Calculated properties

## Cs$_2$PSe$_5$(101) (space group P$\bar{1}$), Cs-terminated, with 3 Se beneath
r2SCAN+rVV10 results
perpendicular relaxation of the outermost cesium atoms away from the slab's central plane: -0.33 Å

## B20 RuGe (space group P2$_1$3), [001] axis strained by -3%, remaining dimensions unchanged
DFT (r2SCAN) results
frequency of the lowest Γ-point optical mode (negative values denote imaginary frequencies): 120.2 cm-1

## In$_3$Al$_3$P$_2$As$_4$ (space group P3m1), under biaxial strain of -0.75% in the (0001) plane
hybrid DFT (HSE06) results
calculated energy gap: 1.38 eV

## K$_4$RhO$_5$ (space group I4)
DFT (r2SCAN) results
energy above the hull (EAH): 10 meV per atom
cohesive energy per atom: 3.56 eV atom⁻¹
mass density: 3.26 g/cm³

## InPaV$_2$O$_8$ (space group I$\bar{4}$)
DFT (r2SCAN) results
average electron effective mass: 20.00 m_e

## Zr$_8$Cu$_2$FeNi (space group P422), [001], [110] shear strain component = +3.6%
DFT (r2SCAN) results
average DOS within approximately ±0.4 eV of the Fermi level: 1.161 states/eV per atom
strain energy E$_s$: 1.805 meV per atom
tangential stress: 0.881 GPa

## B2 YbCd
DFT (r2SCAN) results
absorption cross section per unit volume of a small sphere in water from 400 to 700 nm: 25 μm²/μm³
absorption cross section per unit volume of a small sphere in water from 700 to 1350 nm: 5.7 μm²/μm³

## hafnium diarsenide (space group Pnma)
DFT (r2SCAN) results
number of electrons in occupied 5d states per Hf atom: 3.0
E$_F$-referenced center of mass of the occupied Hf 5d partial DOS: -3.71 eV
number of electrons in occupied 4s states per As atom: 1.6
E$_F$-referenced center of mass of the occupied As 4s partial DOS: -11.52 eV
number of electrons in occupied 4p states per As atom: 3.5
E$_F$-referenced center of mass of the occupied As 4p partial DOS: -3.94 eV

## SrLaMgZn (space group F$\bar{4}$3m)
DFT (r2SCAN) results
imaginary part of the interband dielectric function at 0.5 eV: 52
imaginary part of the interband dielectric function at 0.75 eV: 46
imaginary part of the interband dielectric function at 1 eV: 26
imaginary part of the interband dielectric function at 1.25 eV: 15
imaginary part of the interband dielectric function at 1.5 eV: 21
imaginary part of the interband dielectric function at 2 eV: 20

## CsKPdBr$_4$ (space group I$\bar{4}$m2)
AM05 results
v$_t$ (polycrystal): 1.094 km s⁻¹
Θ$_D$ (elastic): 105.7 K

## monoclinic cesium cerium silver telluride Cs₂CeAg₂Te₄ (space group C2/m, #12)
r2SCAN+rVV10 results
NN Ag–Te separation: 2.81 Å
NN Ce–Te separation: 3.08 Å
NN Cs–Te separation: 3.77 Å

## rock-salt tantalum carbide, under biaxial strain of +1.6% in the (110) plane
r2SCAN+SOC results
calculated energy gap: 0.00 eV

## Ba$_2$Pd$_4$Sn$_3$ (space group Cmce)
DFT (r2SCAN) results
average QTAIM charge of Ba: 1.20 e
average QTAIM charge of Pd: -0.69 e
average QTAIM charge of Sn: 0.12 e

## cubic scandium fluoride (100)/tetragonal copper cadmium tin sulfide (001)
r2SCAN+rVV10 results
work of separation (WoS): 0.35 J/m^2
minimum distance across the interface d$_{min}$: 2.27 Å
interface dipole potential: 0.03 eV

## ordered GaSb$_{0.125}$As$_{0.875}$ (space group Pmn2$_1$)
the study of doping limits (r2SCAN, against HSE06's band edges) results
p-type doping limit relative to the valence band maximum: -1.39 eV
depth of the n-type pinning level below the bottom of the conduction band: -0.20 eV

## IGZO (space group P2/m), N on the O site next to Mg on the Zn site ($\mathrm{N_{O}}$–$\mathrm{Mg_{Zn}}$), ordered alloy structure
hybrid DFT (HSE06) results
remark: Mg_Zn–N_O(+4) has rearranged away from the named sites; Mg_Zn–N_O(+4) may not be converged
transition level ε(4+/0) measured from the VBM: 0.92 eV
transition level ε(4+/0) measured down from the CBM: 2.06 eV

## vanadium oxytrifluoride (space group P2$_1$/c)
r2SCAN+rVV10 results
number of electrons in occupied 3d states per V atom: 2.8
band center ε_3d − E$_{VBM}$ of occupied V states: -2.57 eV
number of electrons in occupied 2p states per O atom: 4.3
band center ε_2p − E$_{VBM}$ of occupied O states: -0.87 eV
number of electrons in occupied 2p states per F atom: 5.5
band center ε_2p − E$_{VBM}$ of occupied F states: -2.28 eV

## Zr3Ti5N8 (space group R-3m), C substituting for N (site 3 of 4), 12.5% C
DFT-PBEsol results
average DOS within approximately ±0.4 eV of the Fermi level: 0.358 states/eV per atom

## V$_4$MoSb$_4$(110) (space group I4/m), Sb-terminated, with V beneath
DFT (r2SCAN) results
E$_{surf}$: 0.51 J/m^2

## BaZn(SeO$_4$)$_2$ (space group R$\bar{3}$)
DFT (r2SCAN) results
Pugh's ductility index (B/G): 1.81
longitudinal acoustic velocity: 4.37 km s⁻¹
speed of sound (transverse waves): 2.46 km s⁻¹
average sound velocity: 2.74 km s⁻¹
T$_{Debye}$: 341 K
minimum lattice contribution to the thermal conductivity: 0.90 W/m·K

## RuWO$_6$ (space group P4/m)
r2SCAN+rVV10 results
mass density: 6.27 g/cm³
cohesive energy per atom: 5.54 eV atom⁻¹

## C4H12Br4FeAs (space group F-43m)
HSE06+D3 results
maximum local spin moment: 3.949 Bohr magnetons

## Fr2Zn2S3 (space group C2/m)
r2SCAN+rVV10 results
calculated energy gap: 2.19 eV

## Na$_3$IrO$_4$ (space group Cmmm)
DFT (r2SCAN) results
Na root mean square displacement (1D RMSD) at 298 K: 0.108 Å
Ir root mean square displacement (1D RMSD) at 298 K: 0.059 Å
O root mean square displacement (1D RMSD) at 298 K: 0.077 Å